Simulation summary

Formula  Space group  Case  Functional  0–0 transition energy for hole capture starting from charge state 0 [eV]  Lattice relaxation energy for hole capture by the 0 charge state [eV]  Mean energy of the phonons coupled to hole capture by a centre of charge 0 [meV]  Lower bound on the HR factor for hole capture at charge 0  ΔEb (classical, nonradiative hole capture, q = 0) [eV]  Emission peak energy for radiative hole capture in charge state 0 [eV]
Y(SeO3)F  P21/m, no. 11  Zr_Y  r²SCAN with HSE06 band edges  3.55  2.33  42  55.9  0.16  1.23